DFT results

Compound; Space group; Case; Theory; Result
VSeS; R-3m; -; r2SCAN+rVV10; "plasma frequency 1.42 eV; rms Fermi velocity 2.18 ×10⁵ m/s; resistivity times mean free path 83.5 ×10⁻¹⁶ Ω m²; lowest plasma frequency 0.28 eV; highest plasma frequency 1.72 eV; resistivity times mean free path along best axis 58.2 ×10⁻¹⁶ Ω m²"
SrSi6N8; Imm2; point defect O_N, 4c site at fractional coordinates (0.21, 0, 0.56), growth optimized for forming this defect; r2SCAN with HSE06 band edges; formation energy with Fermi level at valence band top (charge +1) -2.28 eV
IrPt3; I4/mmm; -; HSE06 hybrid DFT; theoretical band gap 0.00 eV
Pd2AgGa8; C2/m; -; r2SCAN meta-GGA; energy of formation -0.17 eV/atom
K2Am2Ti3O10; Fmm2; -; r2SCAN meta-GGA; net moment 0.71 μB/atom
GeSi2O6; C2; wavelength: 248, thickness: 2000, diameter: 50, bias: 3, gap: HSE06, bands: semilocal; AMSET (on r2SCAN's bands); "mobility of electrons in the photodiode 75.4 cm²/(V s); mobility of holes in the photodiode 2.4 cm²/(V s)"
vertical ZnPS3/MoSe2 heterostructure of monolayers; -; -; HSE06 with r2SCAN's spin-orbit shift; "theoretical lower sheet's gap 1.79 eV; theoretical upper sheet's gap 3.43 eV"
Mn3Fe; Cmmm; -; r2SCAN meta-GGA; net moment 0.00 μB/atom
C20H20N2O8; P-1; -; r2SCAN+rVV10; "electron density of states mass 4.3 m_e; effective density of conduction states at 300 K 2.2e+20 per cm³; distance to the next conduction band 0.17 eV; hole mass 44 m_e; hole density of states mass 20 m_e; effective density of valence states at 300 K 2.2e+21 per cm³"
ScSb2O4Cl; P4/mmm; -; DFT (PBEsol); static permittivity 31.7
Ba2PtCu; R3m; -; r2SCAN+SOC; volume 36.9 Å³/atom
EuGa2I6; R3; -; r2SCAN+rVV10; volume 40.9 Å³/atom
ordered Hf0.5Ti0.5PdW; Imm2; -; DFT (PBEsol); lowest optical phonon at the zone centre (negative if imaginary) -32.82 cm⁻¹
Na2Ag4PbBr4Cl4; I4/mmm; -; r2SCAN+rVV10; net moment 0.00 μB/atom
CsK2RbAu2P2; Pm; -1% biaxial strain in the (001) plane; r2SCAN meta-GGA; volume 30.7 Å³/atom
beta-CaB4O7; -; point defect H_i; HSE06 hybrid DFT; "transition level above valence band (+1/-1) 4.88 eV; transition level below conduction band (+1/-1) 3.71 eV"